Computed values

At the r2SCAN level, cubic Ca3AsBr3 (Pm-3m) shows a volume of the unit cell (7 atoms) of 207.6 Å³.

At the r2SCAN level, triclinic Zr3TeO8 (P1) shows a unit cell volume of 147.7 Å³ and a number of atoms in the cell of 12.

According to r2SCAN, PtRh3 (P4/mmm) has a conventional cell volume of 56.43 Å³ and a number of formula units Z of 1.

At the r2SCAN+rVV10 level, orthorhombic C3N4 (Cmcm) shows a unit cell volume of 536.5 Å³, a number of atoms in the cell of 56 and a volume per atom of 9.580 Å³.

At the PBEsol level, cubic CsRbW4O12 (F-43m) shows a unit cell volume (72 atoms) of 1104 Å³.

According to r2SCAN+D3(BJ), rhombohedral BaMgS2O8 (R-3) has a unit-cell volume (hexagonal axes, Z = 3) of 449.2 Å³.

At the PBEsol level, orthorhombic TiSe (Pnma) shows a unit-cell volume of 134.8 Å³, a number of formula units Z of 4 and a volume per atom of 16.85 Å³.

According to PBEsol, trigonal Nb2Mo2CO3 (P3m1) has a volume of the unit cell of 86.20 Å³ and a number of atoms in the cell of 8.

According to r2SCAN, ZrSnTe (P4/nmm) has a unit cell volume of 147.3 Å³ and a number of atoms in the cell of 6.

According to PBEsol, monoclinic CdTe5 (P2/m) has a cell volume V (Z = 1) of 181.1 Å³ and a volume per atom of 30.18 Å³.

At the r2SCAN level, cubic K2EuIrO6 (Fm-3m) shows a volume of the conventional unit cell (Z = 4) of 576.8 Å³.

At the r2SCAN+rVV10 level, tetragonal TaNiRhZn (I-4m2) shows a volume of the conventional unit cell (8 atoms) of 108.3 Å³.